First-principles data

r2SCAN+rVV10 predicts that triclinic C<sub>20</sub>H<sub>28</sub>AuS<sub>6</sub> (P-1) has a ħω_p (intraband, unscreened) of 0.72 eV, a smallest eigenvalue of the unscreened plasma frequency tensor of 0.01 eV, a ħω of the lowest plasmon of 0.50 eV, an interband threshold energy E<sub>ib</sub> of 0.70 eV, a width of the transparency window above the plasmon of 0.20 eV and a solar absorptance α<sub>s</sub> (opaque) of 86 %.
r2SCAN+rVV10 gives orthorhombic RuLaCa<sub>2</sub> (Cmcm) a ħω_p (intraband, unscreened) of 2.65 eV, a smallest eigenvalue of the unscreened plasma frequency tensor of 2.33 eV, a ħω of the lowest plasmon of 10.84 eV, a quasi-static Q<sub>LSPR</sub> (−ε<sub>1</sub>/ε<sub>2</sub>) at 633 nm of 0.09, a solar absorptance α<sub>s</sub> (opaque) of 45 % and a fraction of daylight transmitted by a 10-nm-thick film of 30 %.
r2SCAN predicts that tetragonal Co<sub>2</sub>La<sub>3</sub>Si<sub>2</sub>N<sub>3</sub> (I4/mmm) has a ħω_p (intraband, unscreened) of 2.71 eV, a smallest eigenvalue of the unscreened plasma frequency tensor of 1.81 eV, a ħω of the lowest plasmon of 12.59 eV, a solar absorptance α<sub>s</sub> (opaque) of 65 %, a fraction of daylight transmitted by a 10-nm-thick film of 43 % and a width of the hyperbolic frequency range of 0.00 eV.
r2SCAN gives tetragonal NiLuBC (P4/nmm) a ħω_p (intraband, unscreened) of 3.51 eV, a smallest eigenvalue of the unscreened plasma frequency tensor of 3.41 eV, a ħω of the lowest plasmon of 18.79 eV, a solar absorptance α<sub>s</sub> (opaque) of 49 %, a fraction of daylight transmitted by a 10-nm-thick film of 26 % and a width of the hyperbolic frequency range of 0.00 eV.